First-principles data

When B₂Ru₅SiY₂ [P4/mbm] is calculated with DFT-r2SCAN, the unscreened free-electron (Drude) plasma energy is 3.63 eV, the minimum unscreened plasma energy over polarizations is 2.88 eV, the lowest plasmon energy ħω_pl is 16.74 eV, the solar absorptance αs (opaque) is 47 %, the light transmittance τv of a 10 nm layer is 34 % and the width of the energy range where the principal components of Re ε differ in sign is 0.00 eV. When ClTe [C2/m] is calculated with r2SCAN+D3(BJ), the enthalpy of formation is -0.48 eV atom⁻¹. We ran DFT-HSE06 on Ba₂CoF₆ [I4/mmm] and found that its calculated Eg (direct) is 5.04 eV. When FeSi₃Y [Cmmm] is calculated with DFT-r2SCAN, the magnetic moment per atom is 0.00 μB/atom. We ran PBEsol+DMFT on N replacing O (N(O)) (site 3 of 4) in CuO₇Rb₄Si₂ [P1̄] (1 in 14) and found that its maximum PM-phase persistent d-shell moment is 0.826 μ_B and its largest instantaneous d-shell magnetic moment is 0.927 μ_B. When Ca6AuIn3 [P21/m] is calculated with DFT-r2SCAN, the product of resistivity and electron mean free path along the least favourable axis is 107 ×10⁻¹⁶ Ω m². When GaIn₂La₃ [P3̄m1] is calculated with MACE-MPA-0 (machine-learned potential), the elastic tensor component C44 is 13.66 GPa, the VRH Poisson's ratio is 0.347, the vL (polycrystal) is 3.233 km s⁻¹, the speed of sound (shear waves, polycrystal) is 1.566 km s⁻¹ and the Debye temperature derived from elastic moduli is 169.4 K. When Br₆MoRb [C2/c] is calculated with r2SCAN+U+rVV10 shifted to the HSE06 gap, the n(0) is 2.65, the electronic part of the relative permittivity (εel) is 7.05, the real part of the complex refractive index at 589 nm is 1.76, the birefringence Δn at long wavelengths is 0.762, the Δn(589 nm) is 0.784 and the E_onset (direct absorption, α = 1/μm) is 1.10 eV. When Rh₆ZnZr₅ [Immm] is calculated with DFT-r2SCAN, the enthalpy of formation is -0.79 eV atom⁻¹. We ran r2SCAN+rVV10 shifted to the HSE06 gap on struvite (NH₄MgPO₄·6H₂O) and found that its n(0) is 1.49, its electronic part of the relative permittivity (εel) is 2.22, its real part of the complex refractive index at 589 nm is 1.50, its birefringence Δn at long wavelengths is 0.008, its Δn(589 nm) is 0.008 and its Abbe value is 85. Measurements on NH4MgPO4·6H2O (Pmn21) find a refractive index of 1.496 (struvite, at 589 nm, single value) and a size of the birefringence of 0.009 (struvite, single crystal, at 589 nm). When Cl on O's site in La3AgO6 [P2/m] (site 4o at 0.14 0.25 0.83, in equilibrium with the phases into which the crystal would decompose) is calculated with r2SCAN with HSE06 band edges, the defect formation energy ΔHD,q (q = +1, EF = EV) is 0.45 eV and the defect formation energy ΔHD,q (q = -1, EF = EV) is 4.37 eV. We ran DFT-r2SCAN on B₂FO₄Sb [P3₂] (at 300 K) and found that its κph ∥ a is 2.1 W/mK, its lattice thermal conductivity along the b axis is 2.1 W/mK and its lattice thermal conductivity along the c axis is 4.0 W/mK. We ran DFT-r2SCAN on As₃Bi₂GaIn₄ [R3m] (on the lattice of GaIn4As3Sb2) and found that its min. optical phonon freq. at Γ (imag. as negative) is 19.45 cm^-1. When C₅H₅BF₄KNO [Pbcm] is calculated with r2SCAN+rVV10, the hole effective mass along c is 1.6 m_e and the hole mass along the b-axis is 6.6 m_e. We ran DFT-r2SCAN on ZnHf3N2 [P63/mmc] and found that its density is 12.31 g/cm^3, its E_compound − E_competing phases is 103 meV per atom, its E_coh is 6.37 eV atom⁻¹ and its electronic density of states at the Fermi level N(EF) is 0.53 per eV per atom. We ran r2SCAN+U on CdCrPuO6 [P-31c] and found that its E above hull is 218 meV per atom and its density is 7.35 g/cm^3. When GaTi₂ [Cmcm] (+3% shear strain between [001] and [100]) is calculated with PET-OMat-S (machine-learned potential), the strain-induced change in total energy is 2.954 meV per atom and the shear component of the stress tensor is 1.950 GPa. We ran DFT-r2SCAN on Cl₆IrNaTl₂ [Fm3̄m] and found that its r2SCAN band gap before spin-orbit correction is 1.99 eV. When a (111̄)-oriented surface of CaO₄Re [P2₁/c] is calculated with DFT-r2SCAN, the E_surf is 0.51 J m-2. When Pm replacing Ag (Pm(Ag)) in delafossite silver indium oxide [R3̄m] (in equilibrium with the phases into which the crystal would decompose) is calculated with r2SCAN with HSE06 band edges (remark: further charges may be stable), the formation energy ΔEf with the Fermi level at the center of the bandgap is 2.96 eV. When a neutral Br vacancy (1-fold site) in VS2N3Br2 [P-1] (32-atom cell) is calculated with r2SCAN+D3(BJ), the mean outward NN displacement Δr around the defect is 0.426 Å and the displacement d_max of the most displaced host atom is 1.226 Å. We ran DFT-r2SCAN on Co₃GeSe₅ [P2/m] and found that its largest local moment is 1.10 μ_B, its saturation magnetization is 0.08 T, its spin polarization ratio at the Fermi energy (absolute value) is 83 % and its energy of the lowest non-ferromagnetic order relative to the ferromagnetic state is 13 meV per magnetic atom. When C₂GaTa₄ [Cmcm] is calculated with DFT-PBEsol, the calculated energy gap is 0.00 eV. When C15 NbCo2 [Fd-3m] is calculated with vdW-DF2, the enthalpy of formation is -0.14 eV atom⁻¹. As measured, NbCo2 (Fd-3m) has a formation enthalpy of -13.7 kcal/mol, or -0.198 eV/atom (298 K).